Formula	Symmetry	Case	Method	Remark	Result
RbBaHgBi	F-43m	-	DFT (r2SCAN)	-	CBM effective mass 0.20 m_0
monoclinic Na5Hf2F13	C2/m, #12	V_Na center, site 4i at 0.16 0 0.43	r2SCAN with HSE06 band edges	further charges may be stable	(0/−) CTL above the VBM 2.77 eV; (0/−) CTL below the CBM 6.25 eV
tetragonal IrPt4	I4/m, #87	-	DFT (r2SCAN)	-	Fermi-level density of states g(E_F) in the presence of SOC 1.48 per eV per atom; atomization energy per atom with SOC 5.34 eV/atom
Na3OCl	Pm-3m	Ca on Na's site, in the growth that favours it most	r2SCAN with HSE06 band edges	further charges may be stable	formation energy E_f of the defect with charge +1 for a Fermi level at the top of the valence band -1.65 eV; formation energy E_f of the defect with charge 0 for a Fermi level at the top of the valence band 1.90 eV